{"compound": "Mg3AuAg2", "space_group": "#123", "method": "mBEEF", "N(E) within ~0.2 eV of EF [states/eV per atom]": 0.281}
{"compound": "Cu2GeTe3", "space_group": "Imm2", "system": "+1% uniaxial strain along [001]", "method": "PBEsol", "N(E) within ~0.2 eV of EF [states/eV per atom]": 0.176, "total energy per atom referenced to zero strain [meV per atom]": 0.272, "uniaxial normal stress (compression negative) [GPa]": 0.381}
{"compound": "MnCo3Ga4", "space_group": "#123", "system": "ε_[001] = +2%, uniaxial", "method": "PBEsol", "N(E) within ~0.2 eV of EF [states/eV per atom]": 0.419, "spin polarisation in the vicinity of the Fermi level [%]": -6.65, "largest atomic spin magnetic moment [μB]": 2.426, "total energy per atom referenced to zero strain [meV per atom]": 1.050, "uniaxial normal stress (compression negative) [GPa]": 1.571}
{"compound": "Cu2HgSiSeTe3", "space_group": "#8", "method": "PBEsol", "N(E) within ~0.2 eV of EF [states/eV per atom]": 0.031}
{"compound": "CoAu5", "space_group": "Cmmm", "method": "WC", "remark": "not the ground state", "N(E) within ~0.2 eV of EF [states/eV per atom]": 0.972, "spin polarisation in the vicinity of the Fermi level [%]": -69.70, "largest atomic spin magnetic moment [μB]": 1.859}
{"compound": "beta-MoB", "space_group": "Cmcm", "system": "+1.6% biaxial strain in the (001) plane, other dimensions held", "method": "rev-vdW-DF2", "N(E) within ~0.2 eV of EF [states/eV per atom]": 0.494, "mean carrier speed at the Fermi energy [10⁵ m/s]": 5.500, "total energy per atom referenced to zero strain [meV per atom]": 11.36, "mean in-plane stress σ∥ (positive = tensile) [GPa]": 10.80}
{"compound": "Zr2RuIn", "space_group": "P4/mmm", "system": "on the lattice of Zr2FeIn", "method": "mBEEF", "remark": "doubtful: it relaxed to a cell whose proportions differ from the given one's by over 8%", "N(E) within ~0.2 eV of EF [states/eV per atom]": 0.920, "mean carrier speed at the Fermi energy [10⁵ m/s]": 2.836}
{"compound": "distrontium cuprate", "space_group": "#71", "system": "+2.4% biaxial strain in (001), no Poisson relaxation", "method": "HSE06", "N(E) within ~0.2 eV of EF [states/eV per atom]": 0.088, "total energy per atom referenced to zero strain [meV per atom]": 10.90, "mean in-plane stress σ∥ (positive = tensile) [GPa]": 4.709}
{"compound": "silver antimony telluride", "space_group": "#38", "method": "HSE12", "N(E) within ~0.2 eV of EF [states/eV per atom]": 0.240, "mean carrier speed at the Fermi energy [10⁵ m/s]": 7.507}
{"compound": "Hf7Mo", "space_group": "#139", "system": "at the lattice parameters of Ta7Mo", "method": "r2SCAN", "N(E) within ~0.2 eV of EF [states/eV per atom]": 1.203}
{"compound": "Rh4CuAl5", "space_group": "P4/mmm", "system": "+1.2% biaxial strain in the (001) plane", "method": "r2SCAN", "remark": "doubtful", "N(E) within ~0.2 eV of EF [states/eV per atom]": 0.262}
{"compound": "Sr2CdIn3", "space_group": "#8", "method": "r2SCAN", "N(E) within ~0.2 eV of EF [states/eV per atom]": 0.339, "free-carrier plasma energy averaged over all directions [eV]": 3.141, "orientationally averaged ρλ figure of merit [10⁻¹⁶ Ω m²]": 30.70}
{"compound": "CuAuSn", "space_group": "#139", "system": "ε_[100] = +3.6%, uniaxial", "method": "r2SCAN+SOC", "N(E) within ~0.2 eV of EF [states/eV per atom]": 0.299}
{"compound": "Ti2Al", "space_group": "#194", "method": "LDA", "N(E) within ~0.2 eV of EF [states/eV per atom]": 1.110}
{"compound": "Nb4Pd", "space_group": "Fmmm", "method": "HSE06", "N(E) within ~0.2 eV of EF [states/eV per atom]": 0.875}
{"compound": "VRuCo2", "space_group": "#123", "method": "r2SCAN", "N(E) within ~0.2 eV of EF [states/eV per atom]": 0.912, "mean carrier speed at the Fermi energy [10⁵ m/s]": 3.398, "Voigt–Reuss–Hill shear modulus [GPa]": 150.1, "E_VRH [GPa]": 382.5, "single-crystal elastic constant C11 [GPa]": 397.3, "single-crystal elastic constant C12 [GPa]": 245.9}